First-principles data

Q: What does r²SCAN shifted to the HSE06 gap give for PuLi$_2$Rb$_2$O$_6$ (R$\bar{3}$m, no. 166)?
A: The long-wavelength refractive index is 1.95, the ε$_{inf}$ is 3.79, the real refractive index (589 nm) is 2.05, the zero-frequency electronic birefringence Δn(0) is 0.018, the birefringence at 589 nm is 0.004 and the direct absorption onset at α = 1 μm⁻¹ is 2.56 eV.

Task: estimate the r²SCAN shifted to the HSE06 gap result for Cr$_4$MnCdSe$_8$ (F$\bar{4}$3m, no. 216).
Answer: long-wavelength refractive index 2.97, ε$_{inf}$ 8.81, real refractive index (589 nm) 3.78, direct absorption onset at α = 1 μm⁻¹ 2.00 eV, calculated absorption onset relative to the band gap 0.84 eV and direct absorption onset at α = 10 μm⁻¹ 2.19 eV

Task: estimate the r²SCAN shifted to the HSE06 gap result for Al$_2$MnSe$_3$S (P1, no. 1).
Answer: long-wavelength refractive index 2.26, ε$_{inf}$ 5.12, real refractive index (589 nm) 2.36, zero-frequency electronic birefringence Δn(0) 0.022, birefringence at 589 nm 0.026 and Abbe value 18

Q: What does r²SCAN shifted to the HSE06 gap give for CoSi$_3$P$_3$ (P2$_1$, no. 4)?
A: The long-wavelength refractive index is 3.84, the ε$_{inf}$ is 14.8, the real refractive index (589 nm) is 4.74, the zero-frequency electronic birefringence Δn(0) is 0.099, the birefringence at 589 nm is 0.308 and the direct absorption onset at α = 1 μm⁻¹ is 2.15 eV.

Task: estimate the r²SCAN shifted to the HSE06 gap result for ZnGdSbO (P4/nmm, no. 129).
Answer: long-wavelength refractive index 3.28, ε$_{inf}$ 10.8, real refractive index (589 nm) 3.73, zero-frequency electronic birefringence Δn(0) 0.106, birefringence at 589 nm 0.112 and direct absorption onset at α = 1 μm⁻¹ 1.77 eV

Q: What does r²SCAN shifted to the HSE06 gap give for Na3SrB5O10 (P-1)?
A: The long-wavelength refractive index is 1.55, the ε$_{inf}$ is 2.40, the real refractive index (589 nm) is 1.56, the zero-frequency electronic birefringence Δn(0) is 0.043, the birefringence at 589 nm is 0.045 and the Abbe value is 72.

Q: What does r²SCAN shifted to the HSE06 gap + SOC give for BiAgF$_4$ (I4$_1$/amd, no. 141)?
A: The long-wavelength refractive index is 1.79, the ε$_{inf}$ is 3.21, the real refractive index (589 nm) is 1.83, the zero-frequency electronic birefringence Δn(0) is 0.005, the birefringence at 589 nm is 0.004 and the Abbe value is 31.

Q: What does r²SCAN+U+rVV10 shifted to the HSE06 gap give for Co$_2$TlNaCl$_8$ (P$\bar{1}$, no. 2)?
A: The long-wavelength refractive index is 1.95, the ε$_{inf}$ is 3.80, the real refractive index (589 nm) is 2.13, the zero-frequency electronic birefringence Δn(0) is 0.015, the birefringence at 589 nm is 0.054 and the direct absorption onset at α = 1 μm⁻¹ is 2.37 eV.

Q: What does r²SCAN+rVV10 shifted to the HSE06 gap give for CuCsBr$_2$Cl (I4/mmm, no. 139)?
A: The long-wavelength refractive index is 5.09, the ε$_{inf}$ is 26.0, the real refractive index (589 nm) is 0.97, the zero-frequency electronic birefringence Δn(0) is 4.002, the birefringence at 589 nm is 1.531 and the direct absorption onset at α = 1 μm⁻¹ is 0.42 eV.

Q: What does r²SCAN shifted to the HSE06 gap give for Eu$_2$SiS$_4$ (P2$_1$/m, no. 11)?
A: The long-wavelength refractive index is 2.27, the ε$_{inf}$ is 5.14, the real refractive index (589 nm) is 2.57, the zero-frequency electronic birefringence Δn(0) is 0.127, the birefringence at 589 nm is 0.381 and the direct absorption onset at α = 1 μm⁻¹ is 2.08 eV.

Task: estimate the r²SCAN shifted to the HSE06 gap result for CuErPbSe$_3$ (Pnma, no. 62).
Answer: long-wavelength refractive index 3.06, ε$_{inf}$ 9.37, real refractive index (589 nm) 3.54, zero-frequency electronic birefringence Δn(0) 0.100, birefringence at 589 nm 0.206 and direct absorption onset at α = 1 μm⁻¹ 2.20 eV

Q: What does r²SCAN shifted to the HSE06 gap give for La$_2$AsH$_3$ (C2/m, no. 12)?
A: The long-wavelength refractive index is 3.07, the ε$_{inf}$ is 9.43, the real refractive index (589 nm) is 3.96, the zero-frequency electronic birefringence Δn(0) is 0.096, the birefringence at 589 nm is 0.457 and the direct absorption onset at α = 1 μm⁻¹ is 1.75 eV.

Task: estimate the r²SCAN+rVV10 shifted to the HSE06 gap result for FeZr6Cl15 (Im-3m).
Answer: long-wavelength refractive index 2.36, ε$_{inf}$ 5.58, real refractive index (589 nm) 2.65, direct absorption onset at α = 1 μm⁻¹ 1.97 eV, calculated absorption onset relative to the band gap 1.41 eV and direct absorption onset at α = 10 μm⁻¹ 2.45 eV

Task: estimate the r²SCAN shifted to the HSE06 gap result for Cm(CO$_3$)F (P$\bar{6}$2m, no. 189).
Answer: long-wavelength refractive index 1.76, ε$_{inf}$ 3.09, real refractive index (589 nm) 1.77, zero-frequency electronic birefringence Δn(0) 0.079, birefringence at 589 nm 0.083 and Abbe value 70

Q: What does r²SCAN shifted to the HSE06 gap give for SnCaO$_3$ (Pnma, no. 62)?
A: The long-wavelength refractive index is 1.92, the ε$_{inf}$ is 3.68, the real refractive index (589 nm) is 1.95, the zero-frequency electronic birefringence Δn(0) is 0.012, the birefringence at 589 nm is 0.012 and the Abbe value is 36.

Task: estimate the r²SCAN+rVV10 shifted to the HSE06 gap result for InAgLa$_2$Se$_5$ (Cmc2$_1$, no. 36).
Answer: long-wavelength refractive index 2.95, ε$_{inf}$ 8.69, real refractive index (589 nm) 3.49, zero-frequency electronic birefringence Δn(0) 0.054, birefringence at 589 nm 0.142 and direct absorption onset at α = 1 μm⁻¹ 1.96 eV

Task: estimate the r²SCAN shifted to the HSE06 gap result for Ca$_2$MgB$_2$O$_6$ (R$\bar{3}$m, no. 166).
Answer: long-wavelength refractive index 1.72, ε$_{inf}$ 2.96, real refractive index (589 nm) 1.74, zero-frequency electronic birefringence Δn(0) 0.081, birefringence at 589 nm 0.085 and Abbe value 58

Task: estimate the r²SCAN shifted to the HSE06 gap result for RbIO$_2$F$_2$ (Pca2$_1$, no. 29).
Answer: long-wavelength refractive index 1.67, ε$_{inf}$ 2.80, real refractive index (589 nm) 1.70, zero-frequency electronic birefringence Δn(0) 0.030, birefringence at 589 nm 0.036 and Abbe value 35

Q: What does r²SCAN+rVV10 shifted to the HSE06 gap give for LiGeF3 (R-3)?
A: The long-wavelength refractive index is 1.61, the ε$_{inf}$ is 2.58, the real refractive index (589 nm) is 1.64, the zero-frequency electronic birefringence Δn(0) is 0.069, the birefringence at 589 nm is 0.083 and the Abbe value is 29.

Q: What does r²SCAN+rVV10 shifted to the HSE06 gap give for LiNa$_2$AsSe$_4$ (I$\bar{4}$, no. 82)?
A: The long-wavelength refractive index is 2.33, the ε$_{inf}$ is 5.44, the real refractive index (589 nm) is 2.57, the zero-frequency electronic birefringence Δn(0) is 0.097, the birefringence at 589 nm is 0.140 and the direct absorption onset at α = 1 μm⁻¹ is 2.19 eV.

Task: estimate the r²SCAN shifted to the HSE06 gap result for YP$_3$O$_9$ (P2$_1$/m, no. 11).
Answer: long-wavelength refractive index 1.56, ε$_{inf}$ 2.43, real refractive index (589 nm) 1.57, zero-frequency electronic birefringence Δn(0) 0.025, birefringence at 589 nm 0.026 and Abbe value 76

Q: What does r²SCAN shifted to the HSE06 gap give for LuSmS$_3$ (Cmcm, no. 63)?
A: The long-wavelength refractive index is 2.56, the ε$_{inf}$ is 6.57, the real refractive index (589 nm) is 2.75, the zero-frequency electronic birefringence Δn(0) is 0.091, the birefringence at 589 nm is 0.125 and the direct absorption onset at α = 1 μm⁻¹ is 2.59 eV.

Q: What does r²SCAN+U+rVV10 shifted to the HSE06 gap give for Co$_2$RbSbCl$_8$ (R$\bar{3}$, no. 148)?
A: The long-wavelength refractive index is 1.93, the ε$_{inf}$ is 3.71, the real refractive index (589 nm) is 2.00, the zero-frequency electronic birefringence Δn(0) is 0.020, the birefringence at 589 nm is 0.024 and the Abbe value is 17.

Task: estimate the r²SCAN+U shifted to the HSE06 gap result for UNaCsCl$_6$ (P$\bar{3}$1c, no. 163).
Answer: long-wavelength refractive index 1.59, ε$_{inf}$ 2.52, real refractive index (589 nm) 1.61, zero-frequency electronic birefringence Δn(0) 0.003, birefringence at 589 nm 0.003 and Abbe value 36

Q: What does r²SCAN+rVV10 shifted to the HSE06 gap give for Ba$_3$As$_2$S$_8$ (P2$_1$/c, no. 14)?
A: The long-wavelength refractive index is 2.29, the ε$_{inf}$ is 5.24, the real refractive index (589 nm) is 2.41, the zero-frequency electronic birefringence Δn(0) is 0.060, the birefringence at 589 nm is 0.081 and the direct absorption onset at α = 1 μm⁻¹ is 3.00 eV.

Task: estimate the r²SCAN+rVV10 shifted to the HSE06 gap result for InSbTe$_3$ (R3m, no. 160).
Answer: long-wavelength refractive index 4.97, ε$_{inf}$ 24.7, real refractive index (589 nm) 4.47, zero-frequency electronic birefringence Δn(0) 0.145, birefringence at 589 nm 0.293 and direct absorption onset at α = 1 μm⁻¹ 0.98 eV

Q: What does r²SCAN shifted to the HSE06 gap give for AgRbH$_2$ (I$\bar{4}$2d, no. 122)?
A: The long-wavelength refractive index is 2.07, the ε$_{inf}$ is 4.28, the real refractive index (589 nm) is 2.17, the zero-frequency electronic birefringence Δn(0) is 0.011, the birefringence at 589 nm is 0.010 and the Abbe value is 14.

Q: What does r²SCAN shifted to the HSE06 gap give for kesterite Ag2ZnGeS4 (I-4)?
A: The long-wavelength refractive index is 2.47, the ε$_{inf}$ is 6.10, the real refractive index (589 nm) is 2.69, the zero-frequency electronic birefringence Δn(0) is 0.049, the birefringence at 589 nm is 0.005 and the direct absorption onset at α = 1 μm⁻¹ is 2.28 eV.

Q: What does r²SCAN shifted to the HSE06 gap give for Sm$_3$K$_9$Si$_{12}$O$_{32}$F$_2$ (P$\bar{1}$, no. 2)?
A: The long-wavelength refractive index is 1.55, the ε$_{inf}$ is 2.41, the real refractive index (589 nm) is 1.56, the zero-frequency electronic birefringence Δn(0) is 0.012, the birefringence at 589 nm is 0.012 and the Abbe value is 70.

Task: estimate the r²SCAN shifted to the HSE06 gap result for Sr$_4$N$_2$BrCl (P2/m, no. 10).
Answer: long-wavelength refractive index 2.07, ε$_{inf}$ 4.30, real refractive index (589 nm) 2.18, zero-frequency electronic birefringence Δn(0) 0.015, birefringence at 589 nm 0.014 and Abbe value 11

Task: estimate the r²SCAN+rVV10 shifted to the HSE06 gap result for Ca$_2$SbAt (R$\bar{3}$m, no. 166).
Answer: long-wavelength refractive index 2.62, ε$_{inf}$ 6.87, real refractive index (589 nm) 3.27, zero-frequency electronic birefringence Δn(0) 0.029, birefringence at 589 nm 0.305 and direct absorption onset at α = 1 μm⁻¹ 2.02 eV

Q: What does r²SCAN+rVV10 shifted to the HSE06 gap give for CuLuBaTe$_2$Se (Cmcm, no. 63)?
A: The long-wavelength refractive index is 2.77, the ε$_{inf}$ is 7.67, the real refractive index (589 nm) is 3.10, the zero-frequency electronic birefringence Δn(0) is 0.056, the birefringence at 589 nm is 0.123 and the direct absorption onset at α = 1 μm⁻¹ is 1.96 eV.